Simulation summary

compound & space group & system & functional & result \\
\hline
Ti2TaMoPt4Al8 & Fmm2 & - & HSE06 & theoretical VBM–CBM gap 0.00 eV \\
Sc2MnZn3 & P6_3/mmc & - & r²SCAN & electric field gradient Vzz at Sc 2.46 ×10²¹ V/m²; EFG asymmetry (Sc) 0.00; magnitude of CQ(Sc) 13.1 MHz; frequency of the uppermost Sc NQR line 2.80 MHz; electric field gradient Vzz at Zn -2.58 ×10²¹ V/m²; EFG asymmetry (Zn) 0.55 \\
ScSbS3 & Pnma & - & r²SCAN+rVV10 & atomic volume 26.8 Å3/atom \\
La2GaN3 & C2/c & at 600 K & r²SCAN & percentage ratio of third-order to harmonic forces under classical thermal sampling 21; percentage contribution of four-phonon processes to the scattering of heat-carrying phonons 15; Wigner coherence term as a percentage of total κL 36 \\
hexagonal NiSb(10-10)/tetragonal NaMgAs(001) & - & - & r²SCAN+rVV10 & minimum interfacial distance 2.82 Å; interface dipole 2.03 eV \\
Ca2LaIn9 & I4/mmm & - & PBEsol & E_f -0.41 eV/atom \\
CaCd2ZnTe4 & R3m & - & PBEsol & lowest optical phonon frequency at Γ (imaginary shown as negative) 10.86 cm⁻¹ \\
Magnéli phase V5O9 & P-1 & - & r²SCAN+U & modulus of rigidity 92 GPa \\
NbP2 (niobium diphosphide) & C2/m & (10-1)-oriented surface, terminated by P over P and Nb & r²SCAN & work function Φ 5.32 eV \\
ordered Hf0.5Ti2.5N2O3 & Cm & Ge_Ti center (site 2 of 5), 1 in 15 & r²SCAN+rVV10 & substitution energy 4.97 eV \\
CaMg(HAsO4)2·2H2O & P-1 & - & r²SCAN+rVV10 shifted to the HSE06 gap & RI at 589 nm (vibration direction 35° from a) 1.62; principal refractive index at 589 nm (axis inclined 11° to c) 1.63; real part of the refractive index at 589 nm with the electric field 44° off the b axis 1.64 \\
C9H8INO2S & P-1 & - & r²SCAN+rVV10 & E_f -0.13 eV/atom \\
ordered BaAu3In0.5Al0.5 & C2/m & - & r²SCAN & electric field gradient Vzz at Ba 2.66 ×10²¹ V/m²; EFG asymmetry (Ba) 0.25; magnitude of CQ(Ba) 15.2 MHz; frequency of the uppermost Ba NQR line 7.66 MHz; electric field gradient Vzz at In 10.5 ×10²¹ V/m²; EFG asymmetry (In) 0.77 \\
Ta2Nb2CN & P3m1 & - & PET-MAD-S 1.6 (machine-learned potential) & lowest optical phonon frequency at Γ (imaginary shown as negative) 46.82 cm⁻¹ \\
Na3Pu2VSe6 & C2/m & - & r²SCAN & atomic volume 24.8 Å3/atom \\
TaZrCN & R-3m & - & SevenNet-0 (machine-learned potential) & elastic stiffness constant C44 109.9 GPa; Poisson's ratio (Voigt–Reuss–Hill average) 0.339; longitudinal sound speed in the polycrystalline material 6.221 km s⁻¹; isotropic aggregate VS 3.071 km s⁻¹; Debye temperature ΘD from the average sound velocity 450.0 K \\